Computed values

r2SCAN predicts that ZnSnAsP (Cc) (600 K) has a lattice thermal conductivity within one 100 nm grain (a) of 4.0 W/(m K), a lattice thermal conductivity within one 100 nm grain (b) of 3.8 W/(m K) and a lattice thermal conductivity within one 100 nm grain (c) of 4.1 W/(m K).
r²SCAN+rVV10 gives nevskite (BiSe) a net magnetic moment of 0.00 μB per atom.
r²SCAN+rVV10 gives Rb2K2CdSb2 (R-3m) an electron mass (in the ab plane) of 0.28 m_e and an electron mass (along c) of 0.23 m_e.
PBEsol+DMFT predicts that Fe6BSi2 (P-62m) has a largest lasting moment of a d shell in the paramagnet of 1.529 μB, a largest instantaneous moment of a d shell of 2.144 μB and a mass enhancement of the quasiparticles of 3.453.
r²SCAN+rVV10 with HSE06 band edges gives the CdF2(110)/CuBSe2(103) interface, coincidence cell 3 a valence offset (film less substrate) of -3.92 eV and a conduction offset (film less substrate) of -1.04 eV.
r²SCAN+U predicts that CuNiV4O12 (C2) has a mean electron effective mass of 8.60 electron masses.
r2SCAN predicts that PtIn6Ga2O8 (Fm-3m) has a Frohlich mass (hole) of 7.1 m_e and a Frohlich mass (electron) of 0.13 m_e.
r²SCAN+rVV10 predicts that YbTe2 (P4/nmm) has a band centre from the Fermi level (filled shells, Te 5p) of -2.64 eV.
r²SCAN+rVV10 gives TmHBrCl (P63mc) (remark: 4f levels left out) a calculated least direct gap of 4.49 eV.
r2SCAN gives CrRhPt2 (P4/mmm) a field gradient Vzz (Cr) of 0.51 ×10²¹ V/m², a field gradient's asymmetry (Cr) of 0.00, a quadrupole coupling size (Cr) of 1.86 MHz, a highest NQR line (Cr) of 0.932 MHz, a field gradient Vzz (Rh) of -1.69 ×10²¹ V/m² and a field gradient's asymmetry (Rh) of 0.00.
r2SCAN predicts that the (110) face of Cs2PdBi2 (Cmcm) has a surface energy of 0.16 J/m².
r2SCAN gives SmAu2Si2 (I4/mmm) (remark: 4f moments left out) a net magnetic moment of 0.00 μB per atom.
r2SCAN gives GdSb2O4I (P4/mmm) an electron density of states mass of 0.23 m_e, an effective density of conduction states at 300 K of 2.8e+18 per cm³, a distance to the next conduction band of its spin of 1.59 eV, a hole mass of 0.70 m_e, a hole density of states mass of 3.0 m_e and an effective density of valence states at 300 K of 1.3e+20 per cm³.
r²SCAN+rVV10 predicts that AgHg2GaTe4 (I-42m) has a hole mass (in the ab plane) of 0.56 m_e and a hole mass (along c) of 0.52 m_e.
r²SCAN+rVV10 gives NbOI2 (C2) an electron mass (along b) of 0.47 m_e, an electron mass (along c) of 0.80 m_e and an electron mass (normal to the bc plane) of 12 m_e.
r2SCAN predicts that CuPtRhS4 (Imma) (600 K) has a lattice thermal conductivity of 8.1 W/(m K), an isotopically pure lattice thermal conductivity of 8.1 W/(m K), a lattice thermal conductivity in 100 nm grains of 4.6 W/(m K), a lattice thermal diffusivity of 3.5 mm²/s, an isochoric heat capacity of 2.32 MJ/(m³ K) and a heat capacity weighted anharmonic linewidth percent of frequency of 1.5.